Simulation summary

NiMn2Se4 [Fd-3m, No. 227] by DFT (r2SCAN) => nickel 3d occupation number per atom 8.7, centre of gravity of the occupied Ni 3d states with respect to the Fermi energy -2.21 eV, manganese 3d occupation number per atom 5.3, centre of gravity of the occupied Mn 3d states with respect to the Fermi energy -3.57 eV, selenium 4p occupation number per atom 4.7, centre of gravity of the occupied Se 4p states with respect to the Fermi energy -3.57 eV
Pb6MoO6(BO3)2 [Cmcm] by r2SCAN+rVV10 => elastic stiffness constant C11 84.9 GPa, elastic stiffness constant C12 26.6 GPa, elastic stiffness constant C13 27.3 GPa, elastic stiffness constant C22 70.2 GPa, elastic stiffness constant C23 31.4 GPa, elastic stiffness constant C33 75.4 GPa